Calculated properties

When Ge1 S5 Sr2 Y1 in Cmc21, orthorhombic is calculated with r2SCAN, the incompressibility is 46 GPa.

We ran SevenNet-0 (machine-learned potential) on Au1 Co7 in Fm-3m, cubic (keeping the Co7Cu lattice) and found that its incompressibility is 250 GPa.